Calculated properties

Zn8S5Se3 (P3m1, #156) by DFT (r2SCAN) → volume of the unit cell 331.4 Å³, number of atoms in the cell 16, volume per atom 20.71 Å³
RhAlCu2 (Pmm2, #25) by WC → conventional cell volume (8 atoms) 102.1 Å³
Y2Au3Al4Si2 (Cmmm, #65) by DFT (r2SCAN) → cell volume 418.0 Å³, number of formula units Z 2
CsLi2Sb (Fm-3m, #225) by hybrid DFT (HSE06) → volume of the unit cell (16 atoms) 447.6 Å³
NpAl3 (Pm-3m, #221) by SevenNet-0 (machine-learned potential) (remark: not the ground state) → unit cell volume 76.96 Å³, number of atoms in the cell 4
NbPt2Al3 (P4/mmm, #123) by AM05 → cell volume 89.83 Å³, number of formula units Z 1
boron oxide-I by PBE0 → unit cell volume (15 atoms) 142.2 Å³
HgBrCl (Pnma, #62) by r2SCAN+rVV10 → unit cell volume 343.4 Å³, number of atoms in the cell 12, volume per atom 28.62 Å³